{"formula": "CMgTi2", "sg": "No. 160", "xc": "PBEsol+DMFT", "Sommerfeld coefficient γ [mJ/(mol K²)]": 7.012}
{"formula": "Al7Ba3Cu2", "sg": "No. 166", "xc": "r²SCAN", "formation energy relative to the convex hull [meV/atom]": 89, "cohesive energy (E_coh) [eV atom⁻¹]": 3.48, "density of states at the Fermi energy [per eV per atom]": 0.43, "Sommerfeld constant without mass enhancement [mJ/(mol K²)]": 12.2, "theoretical density [g/cm³]": 4.47}
{"formula": "CoFeSi2Sr", "sg": "No. 119", "xc": "r²SCAN", "formation energy relative to the convex hull [meV/atom]": 108, "cohesive energy (E_coh) [eV atom⁻¹]": 4.45, "density of states at the Fermi energy [per eV per atom]": 0.41, "Sommerfeld constant without mass enhancement [mJ/(mol K²)]": 4.85, "theoretical density [g/cm³]": 5.05}
{"formula": "N2TiY2", "sg": "No. 139", "xc": "PET-OMat, harmonic, on a structure that the potential relaxed and DFT didn't", "MLIP ratio of the top to the bottom of the first phonon gap (1 if gapless)": 1.03, "MLIP zero-point energy E_ZPE [meV/atom]": 53.1, "MLIP vibrational entropy S_vib at 298 K [J/(mol K)]": 111.5}
{"formula": "Ag3F7In", "sg": "No. 8", "xc": "r²SCAN", "formation energy relative to the convex hull [meV/atom]": 37, "cohesive energy (E_coh) [eV atom⁻¹]": 3.35, "density of states at the Fermi energy [per eV per atom]": 0.21, "Sommerfeld constant without mass enhancement [mJ/(mol K²)]": 5.5, "theoretical density [g/cm³]": 6.02}
{"formula": "K3Pt2S4", "sg": "Cmcm", "xc": "r²SCAN+rVV10", "formation energy relative to the convex hull [meV/atom]": 48, "cohesive energy (E_coh) [eV atom⁻¹]": 4.00, "density of states at the Fermi energy [per eV per atom]": 0.41, "Sommerfeld constant without mass enhancement [mJ/(mol K²)]": 8.64, "theoretical density [g/cm³]": 4.47, "ΔEf with SOC [eV atom⁻¹]": -0.956}
{"formula": "melt-quenched amorphous AsTe", "xc": "r²SCAN+rVV10", "remark": "a learned potential made the glass", "S_vib(300 K) [k_B per atom]": 5.48, "zero-point energy [meV/atom]": 21.8}
{"formula": "NiPdZnGa", "sg": "F-43m", "xc": "r²SCAN", "formation energy relative to the convex hull [meV/atom]": 80, "cohesive energy (E_coh) [eV atom⁻¹]": 3.68, "density of states at the Fermi energy [per eV per atom]": 0.44, "Sommerfeld constant without mass enhancement [mJ/(mol K²)]": 4.12, "theoretical density [g/cm³]": 9.56}
{"formula": "monoclinic AgS2Sb", "sg": "No. 15", "lab value": "AgS2Sb (phase not stated): standard entropy = 175.1 J/(mol K) (298 K, EMF)", "xc": "r²SCAN", "lattice vibrational entropy at 50 K [J/(mol K)]": 32.8, "lattice vibrational entropy at 100 K [J/(mol K)]": 68.8, "lattice vibrational entropy at 200 K [J/(mol K)]": 122.0, "lattice vibrational entropy at 298 K [J/(mol K)]": 158.4, "lattice vibrational entropy at 600 K [J/(mol K)]": 225.6, "lattice vibrational entropy at 1000 K [J/(mol K)]": 276.0}
{"formula": "ordered Ba1.5Ca0.5Si", "sg": "No. 72", "xc": "r²SCAN", "lattice vibrational entropy at 50 K [J/(mol K)]": 25.5, "lattice vibrational entropy at 100 K [J/(mol K)]": 57.6, "lattice vibrational entropy at 200 K [J/(mol K)]": 102.0, "lattice vibrational entropy at 298 K [J/(mol K)]": 130.2, "lattice vibrational entropy at 600 K [J/(mol K)]": 181.8, "lattice vibrational entropy at 1000 K [J/(mol K)]": 219.6}
{"formula": "As2AuSr2", "sg": "No. 12", "xc": "r²SCAN+rVV10", "formation energy relative to the convex hull [meV/atom]": 80, "cohesive energy (E_coh) [eV atom⁻¹]": 3.84, "density of states at the Fermi energy [per eV per atom]": 0.05, "Sommerfeld constant without mass enhancement [mJ/(mol K²)]": 0.55, "theoretical density [g/cm³]": 6.61, "ΔEf with SOC [eV atom⁻¹]": -1.075}
{"formula": "La2Sn", "sg": "No. 139", "xc": "r²SCAN", "formation energy relative to the convex hull [meV/atom]": 47, "cohesive energy (E_coh) [eV atom⁻¹]": 4.40, "density of states at the Fermi energy [per eV per atom]": 0.45, "Sommerfeld constant without mass enhancement [mJ/(mol K²)]": 3.21, "theoretical density [g/cm³]": 6.86, "ΔEf with SOC [eV atom⁻¹]": -0.693}